{"compound": "NbAs₂S₂", "space_group": "R3m", "method": "PBEsol", "logarithmic mean energy of the phonons that couple [meV]": 17.5, "London penetration depth without defects [nm]": 79, "coherence length without defects [nm]": 60, "spread of the superconducting gap over the Fermi surface [%]": 135, "product of λ and the phonons' mean square energy [meV²]": 393}
{"compound": "orthorhombic TlI", "method": "r2SCAN, of the electrons alone, at long wavelengths", "refractive index": 2.437, "birefringence": 0.103, "lab value": "refractive index 2.78 (at 589 nm, 298 K)"}